First-principles data

At the DFT-r2SCAN level, the 197Au Mössbauer effect in PdCu₂Au (Fm-3m) shows a quadrupole splitting (Au) of 0.00 mm/s.